Within DFT (r2SCAN), AgZnGaS<sub>3</sub> (Cm, monoclinic) is found to have a largest longitudinal piezoelectric stress constant of 0.27 C/m², a largest longitudinal piezoelectric charge coefficient of 3.5 pC/N, a largest shear piezoelectric modulus d of 6.8 pC/N, an absolute value of the hydrostatic piezoelectric modulus d<sub>h</sub> of 0.2 pC/N, a longitudinal piezoelectric g constant maximised over direction of 44.5 mV m/N and a maximum thickness-mode electromechanical coupling coefficient k_t² of 0.7 %. ScIn<sub>2</sub>CrS<sub>6</sub> (R3, rhombohedral) was studied in r2SCAN and PBEsol+U, where its largest longitudinal piezoelectric stress constant equals 0.44 C/m², its largest longitudinal piezoelectric charge coefficient equals 5.3 pC/N, its largest shear piezoelectric modulus d equals 7.8 pC/N, its absolute value of the hydrostatic piezoelectric modulus d<sub>h</sub> equals 1.4 pC/N, its longitudinal piezoelectric g constant maximised over direction equals 24.2 mV m/N and its maximum thickness-mode electromechanical coupling coefficient k_t² equals 0.7 %. Cu<sub>3</sub>Ga<sub>3</sub>SiSe<sub>8</sub> (P-4, tetragonal) was studied in DFT (r2SCAN), where its largest longitudinal piezoelectric stress constant equals 0.03 C/m², its largest longitudinal piezoelectric charge coefficient equals 0.4 pC/N, its largest shear piezoelectric modulus d equals 1.6 pC/N, its absolute value of the hydrostatic piezoelectric modulus d<sub>h</sub> equals 0.0 pC/N, its longitudinal piezoelectric g constant maximised over direction equals 4.0 mV m/N and its maximum thickness-mode electromechanical coupling coefficient k_t² equals 0.0 %. niobium oxide dibromide (C2, monoclinic) was studied in r2SCAN+rVV10 and r2SCAN, where its largest longitudinal piezoelectric stress constant equals 5.36 C/m², its largest longitudinal piezoelectric charge coefficient equals 32.6 pC/N, its largest shear piezoelectric modulus d equals 31.9 pC/N, its absolute value of the hydrostatic piezoelectric modulus d<sub>h</sub> equals 20.2 pC/N, its longitudinal piezoelectric g constant maximised over direction equals 91.5 mV m/N and its maximum thickness-mode electromechanical coupling coefficient k_t² equals 48.5 %. MoTeSe (R3m, rhombohedral) was studied in r2SCAN+rVV10 and r2SCAN, where its largest longitudinal piezoelectric stress constant equals 0.60 C/m², its largest longitudinal piezoelectric charge coefficient equals 5.6 pC/N, its largest shear piezoelectric modulus d equals 10.9 pC/N, its absolute value of the hydrostatic piezoelectric modulus d<sub>h</sub> equals 5.2 pC/N, its longitudinal piezoelectric g constant maximised over direction equals 77.3 mV m/N and its maximum thickness-mode electromechanical coupling coefficient k_t² equals 1.8 %. Cd2Si2As3P (C2) was studied in DFT (r2SCAN), where its largest longitudinal piezoelectric stress constant equals 0.11 C/m², its largest longitudinal piezoelectric charge coefficient equals 1.0 pC/N, its largest shear piezoelectric modulus d equals 3.2 pC/N, its absolute value of the hydrostatic piezoelectric modulus d<sub>h</sub> equals 0.3 pC/N, its longitudinal piezoelectric g constant maximised over direction equals 8.7 mV m/N and its maximum thickness-mode electromechanical coupling coefficient k_t² equals 0.1 %. ordered Ge<sub>0.75</sub>Si<sub>0.25</sub>O<sub>2</sub> (P3<sub>2</sub>21, trigonal) was studied in DFT (r2SCAN), where its largest longitudinal piezoelectric stress constant equals 0.23 C/m², its largest longitudinal piezoelectric charge coefficient equals 5.0 pC/N, its largest shear piezoelectric modulus d equals 10.2 pC/N, its absolute value of the hydrostatic piezoelectric modulus d<sub>h</sub> equals 0.0 pC/N, its longitudinal piezoelectric g constant maximised over direction equals 97.8 mV m/N and its maximum thickness-mode electromechanical coupling coefficient k_t² equals 1.7 %. ordered Mg<sub>0.5</sub>Cd<sub>0.5</sub>Te<sub>0.5</sub>Se<sub>0.5</sub> (R3m, rhombohedral) was studied in r2SCAN+rVV10 and r2SCAN, where its largest longitudinal piezoelectric stress constant equals 0.25 C/m², its largest longitudinal piezoelectric charge coefficient equals 5.5 pC/N, its largest shear piezoelectric modulus d equals 8.4 pC/N, its absolute value of the hydrostatic piezoelectric modulus d<sub>h</sub> equals 0.7 pC/N, its longitudinal piezoelectric g constant maximised over direction equals 71.5 mV m/N and its maximum thickness-mode electromechanical coupling coefficient k_t² equals 1.2 %. Within DFT (r2SCAN), Cu<sub>2</sub>CdSiSe<sub>2</sub>S<sub>2</sub> (Fmm2, orthorhombic) is found to have a largest longitudinal piezoelectric stress constant of 0.34 C/m², a largest longitudinal piezoelectric charge coefficient of 4.1 pC/N, a largest shear piezoelectric modulus d of 7.7 pC/N, an absolute value of the hydrostatic piezoelectric modulus d<sub>h</sub> of 1.5 pC/N, a longitudinal piezoelectric g constant maximised over direction of 44.1 mV m/N and a maximum thickness-mode electromechanical coupling coefficient k_t² of 1.0 %. FeScIn2O6 (R3) was studied in r2SCAN+U and HSE06, where its largest longitudinal piezoelectric stress constant equals 1.16 C/m², its largest longitudinal piezoelectric charge coefficient equals 5.6 pC/N, its largest shear piezoelectric modulus d equals 5.9 pC/N, its absolute value of the hydrostatic piezoelectric modulus d<sub>h</sub> equals 3.8 pC/N, its longitudinal piezoelectric g constant maximised over direction equals 33.3 mV m/N and its maximum thickness-mode electromechanical coupling coefficient k_t² equals 3.3 %. C<sub>6</sub>H<sub>8</sub>MnO<sub>4</sub>S<sub>2</sub> (P2<sub>1</sub>2<sub>1</sub>2, orthorhombic) was studied in r2SCAN+rVV10 and HSE06, where its largest longitudinal piezoelectric stress constant equals 0.02 C/m², its largest longitudinal piezoelectric charge coefficient equals 0.3 pC/N, its absolute value of the hydrostatic piezoelectric modulus d<sub>h</sub> equals 0.0 pC/N, its maximum thickness-mode electromechanical coupling coefficient k_t² equals 0.0 %, its maximum thickness-shear electromechanical coupling coefficient k² equals 0.7 % and its max. e31,f (clamped film) equals 0.09 C/m². Within r2SCAN+rVV10 and r2SCAN, Cu<sub>3</sub>NbTe<sub>2</sub>Se<sub>2</sub> (Cmm2, orthorhombic) is found to have a largest longitudinal piezoelectric stress constant of 0.17 C/m², a largest longitudinal piezoelectric charge coefficient of 3.2 pC/N, a largest shear piezoelectric modulus d of 5.7 pC/N, an absolute value of the hydrostatic piezoelectric modulus d<sub>h</sub> of 1.8 pC/N, a longitudinal piezoelectric g constant maximised over direction of 43.1 mV m/N and a maximum thickness-mode electromechanical coupling coefficient k_t² of 0.6 %.